compound & symmetry & theory & result \\
\hline
Ba$_{3}$Er$_{2}$Cu$_{2}$PtO$_{10}$ & C2/m, no. 12 & r2SCAN & rms vibrational amplitude of O in the a direction at 298 K 0.083 angstrom; RMS atomic displacement (O, b axis, 298 K) 0.086 angstrom; rms thermal displacement of O atoms parallel to c at 298 K 0.084 angstrom \\
nisbite (NiSb$_{2}$) & - & r2SCAN & rms vibrational amplitude of Ni in the a direction at 298 K 0.079 angstrom; RMS atomic displacement (Ni, b axis, 298 K) 0.072 angstrom; rms thermal displacement of Ni atoms parallel to c at 298 K 0.078 angstrom; rms vibrational amplitude of Sb in the a direction at 298 K 0.082 angstrom; RMS atomic displacement (Sb, b axis, 298 K) 0.078 angstrom; rms thermal displacement of Sb atoms parallel to c at 298 K 0.082 angstrom \\